Cu₄CrTiO₆ in Cm | r2SCAN+U | unit cell volume (Z = 2): 275.8 Å³
cubic niobium-three-tin | DFT-PBEsol | unit cell volume: 145.2 Å³ | number of formula units Z: 2 | volume per atom: 18.14 Å³
Ga₆P₃Sb₂As in Cm | DFT-PBEsol | unit cell volume: 553.2 Å³ | number of formula units Z: 2
Cr₈CN₃ in C222 | MACE-MPA-0 (machine-learned potential) | unit cell volume (Z = 2): 229.9 Å³ | volume per atom: 9.579 Å³
BaNi in P6₃/mmc | r2SCAN+rVV10 | unit cell volume (Z = 2): 105.9 Å³
ditantalum pentoxide in Pmm2 | PET-OMat-S (machine-learned potential) | unit cell volume (Z = 2): 179.0 Å³ | volume per atom: 12.79 Å³
Pd₅In₂Cu in I4/mmm | DFT-HSE06 | unit cell volume (16 atoms): 252.0 Å³ | volume per atom: 15.75 Å³
Cr₂IrB₂ in P4/mbm | DFT-PBEsol | unit cell volume (10 atoms): 97.20 Å³
HfSn3O8 in P3m1 | MACE-MPA-0 (machine-learned potential) | unit cell volume (12 atoms): 360.2 Å³
Y2CrMnC4 in Pmm2 | DFT-r2SCAN | unit cell volume (Z = 1): 102.7 Å³ | volume per atom: 12.84 Å³
CsCu₂I₃ in Cmcm | DFT-PBEsol | unit cell volume: 828.3 Å³ | number of atoms in the cell: 24
Cu₂ZnGeTe₃S in Cm | DFT-HSE06 | unit cell volume (Z = 2): 401.8 Å³
MgFeCrO₄ in Imma | r2SCAN+U | unit cell volume (Z = 4): 296.8 Å³
ScNiSi in Pnma | DFT-PBE | unit cell volume: 178.9 Å³ | number of atoms in the cell: 12
Pd₄Ni₂Sn₂Ge in Pm | DFT-r2SCAN | unit cell volume: 140.6 Å³ | number of atoms in the cell: 9
TaPd in P4/nmm | DFT-PBE | unit cell volume: 66.84 Å³ | number of atoms in the cell: 4
PrAu₂In₄ in Pnma | DFT-r2SCAN | unit cell volume: 649.6 Å³ | number of atoms in the cell: 28 | volume per atom: 23.20 Å³
NbTaAl in Imma | DFT-r2SCAN | unit cell volume: 211.0 Å³ | number of formula units Z: 4
SrZn2Al2Ge2 in P-3m1 | DFT-r2SCAN | unit cell volume (Z = 1): 151.5 Å³
AgAuIn₄ in I422 | DFT-HSE06 | unit cell volume (12 atoms): 269.5 Å³ | volume per atom: 22.46 Å³
Mg₅Zr₄ in I4/mmm | EAM (force field) | unit cell volume (18 atoms): 394.9 Å³
molybdic anhydride in P6₃ | HSEsol | unit cell volume (Z = 2): 94.96 Å³
Bh CoPt | DFT-PBEsol | unit cell volume: 26.13 Å³ | number of atoms in the cell: 2
NiAu₆Cu₅ in Immm | EAM (force field) | unit cell volume: 344.3 Å³ | number of atoms in the cell: 24 | volume per atom: 14.34 Å³